First-principles data

* VSiSb in P4/nmm, (100) surface, 3.5 Å film: HSE06 largest atomic spin magnetic moment 2.098 μ_B
* DyPaPo₄ in Imm2, #44: r2SCAN+rVV10 N(E_F) 0.21 per eV per atom
* KAgPu₂Cl₈ in P2/m, #10: r2SCAN+rVV10 shifted to the HSE06 gap RI (long-wavelength limit) 1.73, high-frequency relative permittivity 2.99, refractive index at a wavelength of 589 nm 1.75, Δn (long-wavelength limit) 0.091, Δn(589 nm) 0.101, Abbe number 40
* CaY₃Ir₈ in R3m, #160: r2SCAN calcium 3d density of states at the Fermi energy per eV per calcium atom 0.16, yttrium 4d density of states at the Fermi energy per eV per yttrium atom 0.37, iridium 5d density of states at the Fermi energy per eV per iridium atom 0.88